DFT results

Task: estimate the GGA-PBEsol result for trigonal CoPt (space group P3̄m1).
Answer: unit cell volume 52.24 Å³ and number of formula units Z 2